MACE-MPA-0 (machine-learned potential) gives tetragonal LaRu₂Si₂ (space group I4/mmm) a volume of 18 Å³ per atom.
r2SCAN gives cubic Ca₄Rh₆TlP₆ (space group Im3̄m) a density of 6.52 g/cm³, an energy above competing phases of 83 meV/atom, a cohesive energy of 4.71 eV/atom and a states at Fermi level of 0.24 per eV per atom.
phonons at Γ and the response to a field (r²SCAN+rVV10) predicts that LuAgCd3Se5 (space group P3m1) (temperature: 300, bands: hse06, carriers: electrons, doping: 19) has a static permittivity, as AMSET was given it of 11.9 and a polar phonon's effective energy of 22 meV.
r2SCAN predicts that La5CoGe3 (space group P63/mcm) has a volume of 28 Å³ per atom.
vdW-DF-C09 predicts that alpha-Pt₂Si (+2.25% uniaxial strain along [100], other dimensions held) has a density of states within about 0.2 eV of the Fermi level of 0.264 states/eV per atom, a mean Fermi velocity of 10.14 10⁵ m/s, an energy relative to the unstrained cell of 7.464 meV/atom and a uniaxial stress, positive in tension of 6.522 GPa.
HSE06+D3 predicts that UTiO5 (space group Pbcm) has a net magnetic moment of 0.0 μB per atom.
LDA gives C15 ZrMo2 (space group Fd-3m) (at 2.5 GPa) a density of states within about 0.2 eV of the Fermi level of 0.537 states/eV per atom.
r2SCAN predicts that rhombohedral ordered Ge₀.₂₅Si₀.₇₅ (space group R3m) has a formation energy of 0.0 eV per atom.
r2SCAN predicts that orthorhombic RbNaCoH₅ (space group Pmmm) has a formation energy of -0.2 eV per atom.
r2SCAN predicts that trigonal HfMoN (space group P3m1) has a density of states within about 0.2 eV of the Fermi level of 0.311 states/eV per atom, a mean Fermi velocity of 5.802 10⁵ m/s, a shear modulus (Hill average) of 127.4 GPa, a Young's modulus (Hill average) of 324.2 GPa, an elastic constant C11 of 433.4 GPa and an elastic constant C12 of 110.5 GPa.
HSE06 predicts that monoclinic Pb₂OS (space group P2₁/m) has a calculated least direct gap of 1.60 eV.
LAK predicts that cubic antiperovskite Ca₃PbO has a calculated band gap of 0.0 eV.